DFT results

| crystal | space group | system | theory | remark | total energy referenced to the ferromagnetically initialised calculation [meV per V atom] |
|---|---|---|---|---|---|
| SnV2O6 | P-31m | magnetic moments reversed on every other (11-20) plane | LAK | doubtful: it includes the strain energy of another functional's geometry | 188.6 |